When orthorhombic Ca1 Cu1 Si3 Y1 [Fmmm, orthorhombic] is calculated with r2SCAN, the states at the Fermi level is 0.34 per eV per atom.